Calculations on rhombohedral HgTe2Zn [R3m] with Stillinger-Weber (force field) yield a volume of the conventional unit cell (hexagonal axes) of 370.6 Å³, a number of atoms in the cell of 12 and a volume per atom of 30.88 Å³. With DFT-r2SCAN, we obtain for monoclinic Cl6LuTm [C2] a volume of the conventional unit cell (16 atoms) of 487.4 Å³ and a volume per atom of 30.46 Å³. Calculations on trigonal N2TaZn [P3m1] with DFT-r2SCAN yield a volume of the conventional unit cell of 45.32 Å³, a number of atoms in the cell of 4 and a volume per atom of 11.33 Å³. Calculations on zinc-blende GaP [F-43m] with B3LYP yield a volume of the conventional unit cell (8 atoms) of 169.4 Å³. Calculations on cubic Ag3CrS4 [P-43m] with DFT-r2SCAN yield a volume of the conventional unit cell (8 atoms) of 217.7 Å³. With rVV10, we obtain for tetragonal MgMnSi [P4/nmm] a volume of the conventional unit cell (6 atoms) of 93.39 Å³. Calculations on trigonal Si3Sn [P3m1] with DFT-PBEsol yield a volume of the conventional unit cell (4 atoms) of 93.13 Å³. With GFN1-xTB (tight binding), we obtain for Al6As5P [P31m] a volume of the conventional unit cell (12 atoms) of 258.8 Å³. With HSE06+D3(BJ), we obtain for tetragonal GeS2 [P42/nmc] a volume of the conventional unit cell of 127.7 Å³ and a number of atoms in the cell of 6. With DFT (LDA), we obtain for rhombohedral AsCuGeSe [R3m] a volume of the conventional unit cell (hexagonal axes, Z = 3) of 251.9 Å³. Calculations on rock-salt SbSn with AM05 yield a volume of the conventional unit cell of 229.2 Å³, a number of atoms in the cell of 8 and a volume per atom of 28.65 Å³. With DFT-r2SCAN, we obtain for tetragonal CaInOY2 [P4/mmm] a volume of the conventional unit cell (5 atoms) of 109.8 Å³ and a volume per atom of 21.95 Å³. Calculations on monoclinic CdCu2GeSe3Te [Cm] with DFT-HSE06 yield a volume of the conventional unit cell of 395.2 Å³ and a number of formula units Z of 2. Calculations on tetragonal CrIn2Ni9 [P4/mmm] with DFT-r2SCAN yield a volume of the conventional unit cell of 144.4 Å³ and a number of formula units Z of 1. Calculations on tetragonal AgAu [I41/amd] with HSE12s yield a volume of the conventional unit cell of 141.5 Å³, a number of atoms in the cell of 8 and a volume per atom of 17.69 Å³. Calculations on monoclinic Nb9Ta2 [C2/m] with DFT-r2SCAN yield a volume of the conventional unit cell of 395.8 Å³ and a number of formula units Z of 2. With DFT-PBEsol, we obtain for tetragonal IrO4W [I41md] a volume of the conventional unit cell (24 atoms) of 264.2 Å³. Calculations on TiFeO3 [Pm-3m] with DFT-r2SCAN (remark: doubtful) yield a volume of the conventional unit cell (Z = 1) of 51.22 Å³. Calculations on hexagonal CInTiW [P63mc] with WC yield a volume of the conventional unit cell (Z = 2) of 114.8 Å³. With RPBE, we obtain for zinc-blende InP a volume of the conventional unit cell (Z = 4) of 216.7 Å³. With PET-OMat-S+D3(BJ) (machine-learned potential), we obtain for NaCuHgSiS4 [I-4] a volume of the conventional unit cell (16 atoms) of 338.2 Å³. Calculations on Ta5Mn [C2/m] with DFT-r2SCAN yield a volume of the conventional unit cell (Z = 2) of 201.4 Å³. With DFT-PBEsol, we obtain for cubic NbO6Sr2Ti [Fm-3m] a volume of the conventional unit cell (Z = 4) of 496.0 Å³ and a volume per atom of 12.40 Å³. With DFT-r2SCAN, we obtain for hexagonal MgNa6S4 [P63mc] a volume of the conventional unit cell of 486.4 Å³ and a number of formula units Z of 2.